DFT results

- Fe3Mn [No. 12]: r²SCAN unit cell volume (Z = 2) 80.30 Å³, volume per atom 10.04 Å³
- Ga2In3P4As [No. 160]: PET-OMAD-S (machine-learned potential) volume of the conventional unit cell (hexagonal axes) 714.4 Å³, number of formula units Z 3, volume per atom 23.81 Å³
- Zn2Cu2Pb3P4 [No. 164]: PBEsol volume of the conventional unit cell (Z = 1) 213.8 Å³
- AgPt9Hf2 [No. 123]: r²SCAN unit cell volume 191.4 Å³, number of formula units Z 1